crystal, space group, method, result
B20 RhSi, P213, DFT-LDA, conventional cell volume 101.0 Å³; number of atoms in the cell 8
Li₂O₈P₂V, P2₁/c, r2SCAN+U, unit-cell volume 568.9 Å³; number of atoms in the cell 52
ZrTiS6, Pm, vdW-DF-cx, unit cell volume (8 atoms) 154.2 Å³
CdMnSeTe, Cm, DFT (PBEsol), volume of the unit cell 228.8 Å³; number of atoms in the cell 8; volume per atom 28.61 Å³
BaGa₂InZn, Imm2, r2SCAN meta-GGA, unit cell volume 238.1 Å³; number of formula units Z 2; volume per atom 23.81 Å³
S₂Sb, C2/m, r2SCAN+D3(BJ), cell volume V (12 atoms) 300.2 Å³; volume per atom 25.01 Å³
AgAlF₆Tl₂, Fm3̄m, DFT (PBEsol), cell volume V (Z = 4) 604.1 Å³
Ag₆O₄Sr, Pnna, r2SCAN meta-GGA, unit cell volume 723.4 Å³; number of atoms in the cell 44
K₂S₂Te, Cmc2₁, r2SCAN meta-GGA, unit cell volume 593.2 Å³; number of atoms in the cell 20; volume per atom 29.66 Å³
N₃OY₄, P4/mmm, r2SCAN meta-GGA, unit cell volume (Z = 1) 115.3 Å³; volume per atom 14.41 Å³
Ge₂SiTa₃W₃, P6̄, r2SCAN meta-GGA, conventional cell volume (Z = 1) 142.1 Å³
EuCl₃·6H₂O, P2/c, r2SCAN+rVV10, conventional cell volume (Z = 2) 484.4 Å³